DFT results

According to rev-vdW-DF2, Al2TeSe (P-6m2) has a unit cell volume of 224.9 Å³ and a number of formula units Z of 2.
According to DFT-PBEsol, V2NbGe2 (P4/mbm) has a unit cell volume (10 atoms) of 146.0 Å³.
At the SevenNet-0 (machine-learned potential) level, TiRuRhCo (Pmmm) shows a unit cell volume of 53.97 Å³ and a number of atoms in the cell of 4.
At the DFT-r2SCAN level, La2Ni3CuGe4 (P-4m2) shows a unit cell volume (10 atoms) of 172.9 Å³.
According to r2SCAN+rVV10, BeBr2 (Ibam) has a unit cell volume of 314.2 Å³, a number of formula units Z of 4 and a volume per atom of 26.18 Å³.
At the r2SCAN+rVV10 level, CrOsBr8 (C2) shows a unit cell volume (Z = 2) of 555.8 Å³.
At the DFT-r2SCAN level, Al2O3 (Cm) shows a unit cell volume of 520.0 Å³ and a number of atoms in the cell of 50.
At the DFT-HSE06 level, chalcopyrite MgGeAs2 shows a unit cell volume of 395.5 Å³, a number of atoms in the cell of 16 and a volume per atom of 24.72 Å³.
According to DFT-PBEsol, Sr2NI (R-3m) has a unit cell volume (hexagonal axes) of 314.0 Å³ and a number of formula units Z of 3.
At the DFT-PBE level, Ba2Sr2Sn3Si5 (Cm) shows a unit cell volume of 693.6 Å³ and a number of atoms in the cell of 24.
At the MS-B86bl level, RuSi (Pmmn) shows a unit cell volume (4 atoms) of 52.60 Å³.
At the DFT-PBEsol level, Mn3Co4Al (Cmcm) shows a unit cell volume of 354.6 Å³, a number of atoms in the cell of 32 and a volume per atom of 11.08 Å³.